| Formula | Symmetry | System | Method | Result | expt. |
|---|---|---|---|---|---|
| ordered Mg0.5Zn0.5S | Pna2_1 | temperature: 300 | HSE06 | lattice thermal conductivity in its best direction at 300 K by the Boltzmann equation in HSE06 13.65 W/(m K); mean lattice thermal conductivity with one isotope of each element at 300 K by the Boltzmann equation in HSE06 13.05 W/(m K); share of the heat-carrying phonons' scattering that is by four-phonon collisions at 300 K by the Boltzmann equation in HSE06 8.0 %; free path beyond which half of the heat is carried at 300 K by the Boltzmann equation in HSE06 169.4 nm; lattice thermal conductivity along a at 300 K by the Boltzmann equation in HSE06 11.76 W/(m K); lattice thermal conductivity along b at 300 K by the Boltzmann equation in HSE06 12.43 W/(m K) | - |
| IrPS | P2_13 | temperature: 300 | HSE06 | lattice thermal conductivity in its best direction at 300 K by the Boltzmann equation in HSE06 69.74 W/(m K); mean lattice thermal conductivity with one isotope of each element at 300 K by the Boltzmann equation in HSE06 72.13 W/(m K); share of the heat-carrying phonons' scattering that is by four-phonon collisions at 300 K by the Boltzmann equation in HSE06 2.1 %; free path beyond which half of the heat is carried at 300 K by the Boltzmann equation in HSE06 279.6 nm; lattice thermal conductivity along a at 300 K by the Boltzmann equation in HSE06 69.74 W/(m K); lattice thermal conductivity along b at 300 K by the Boltzmann equation in HSE06 69.74 W/(m K) | - |
| normal spinel MgAl2O4 | - | temperature: 300 | HSE06 | lattice thermal conductivity in its best direction at 300 K by the Boltzmann equation in HSE06 36.16 W/(m K); mean lattice thermal conductivity with one isotope of each element at 300 K by the Boltzmann equation in HSE06 36.59 W/(m K); share of the heat-carrying phonons' scattering that is by four-phonon collisions at 300 K by the Boltzmann equation in HSE06 2.6 %; free path beyond which half of the heat is carried at 300 K by the Boltzmann equation in HSE06 88.3 nm; lattice thermal conductivity along a at 300 K by the Boltzmann equation in HSE06 36.16 W/(m K); lattice thermal conductivity along b at 300 K by the Boltzmann equation in HSE06 36.16 W/(m K) | thermal conductivity = 15 W/(m K) (ceramic) |
| Ba4HfO6 | R-3c | temperature: 300 | HSE06 | lattice thermal conductivity in its best direction at 300 K by the Boltzmann equation in HSE06 2.57 W/(m K); mean lattice thermal conductivity with one isotope of each element at 300 K by the Boltzmann equation in HSE06 1.98 W/(m K); share of the heat-carrying phonons' scattering that is by four-phonon collisions at 300 K by the Boltzmann equation in HSE06 11.0 %; free path beyond which half of the heat is carried at 300 K by the Boltzmann equation in HSE06 9.0 nm; lattice thermal conductivity along a at 300 K by the Boltzmann equation in HSE06 1.67 W/(m K); lattice thermal conductivity along b at 300 K by the Boltzmann equation in HSE06 1.67 W/(m K) | - |
| In4SnO8 | C2/m | - | HSE06 | lattice thermal conductivity in its best direction at 300 K by the Boltzmann equation in HSE06 15.31 W/(m K) | - |
| TlCuCd2Sb2Se4S2 | I-4 | temperature: 300 | HSE06 | lattice thermal conductivity in its best direction at 300 K by the Boltzmann equation in HSE06 0.28 W/(m K); mean lattice thermal conductivity with one isotope of each element at 300 K by the Boltzmann equation in HSE06 0.24 W/(m K); share of the heat-carrying phonons' scattering that is by four-phonon collisions at 300 K by the Boltzmann equation in HSE06 27.8 %; free path beyond which half of the heat is carried at 300 K by the Boltzmann equation in HSE06 1.9 nm; lattice thermal conductivity along a at 300 K by the Boltzmann equation in HSE06 0.22 W/(m K); lattice thermal conductivity along b at 300 K by the Boltzmann equation in HSE06 0.22 W/(m K) | - |
| orthorhombic perovskite YScO3 | - | - | HSE06 | lattice thermal conductivity in its best direction at 300 K by the Boltzmann equation in HSE06 3.52 W/(m K) | - |